Calculated properties

C6H6Se4 (P21); HSE06+D3; calculated E_gap 1.70 eV
Sr2VN3 (C2/c), at 600 K; r2SCAN meta-GGA; lattice thermal conductivity κ_L 1.2 W m⁻¹ K⁻¹; monoisotopic lattice thermal conductivity 1.2 W m⁻¹ K⁻¹; phonon thermal conductivity κ_ph in grains of size 100 nm 1.1 W m⁻¹ K⁻¹; lattice component of thermal diffusivity 0.49 mm²/s; constant-volume heat capacity 2.39 MJ/(m³ K); heat-capacity-weighted anharmonic linewidth (% of frequency) 7.4
hexagonal Zr2InN (P63/mmc, #194); r2SCAN+rVV10; mean specific surface energy of the Wulff polyhedron 1.857 J/m^2; area fraction of the dominant facet family in the Wulff shape 46 %; flatness of the Wulff construction 1; elongation ratio of the Wulff shape 1.23; degree of sphericity of the equilibrium crystal habit 0.94; 5 nm particle formation energy -1.013 eV/atom
tetragonal Ag2BeGeS4 (I-4, #82), Al_{Be} defect; r2SCAN with HSE06 band edges; no. of unpaired e⁻ (charge +1) 0.00; no. of unpaired e⁻ (charge 0) 1; no. of unpaired e⁻ (charge -1) 0.00